First-principles data

When ZrW2 (Fd-3m) (-1% biaxial strain in the (110) plane) is calculated with PBE, the density of states within about 0.2 eV of the Fermi energy is 0.456 states/eV per atom.

When ScAu2Al (Fm-3m) is calculated with WC, the density of states within about 0.2 eV of the Fermi energy is 0.447 states/eV per atom and the mean Fermi speed is 7.040 10⁵ m/s.

We ran PBEsol on IrAgCu2 (P4/mmm) and found that its density of states within about 0.2 eV of the Fermi energy is 0.589 states/eV per atom, its mean Fermi speed is 5.025 10⁵ m/s, its C11 is 346.5 GPa, its C12 is 56.43 GPa, its C13 is 182.7 GPa and its C33 is 282.5 GPa.

We ran LDA on AuNi2Si (Fm-3m, No. 225) and found that its density of states within about 0.2 eV of the Fermi energy is 0.514 states/eV per atom and its mean Fermi speed is 6.506 10⁵ m/s.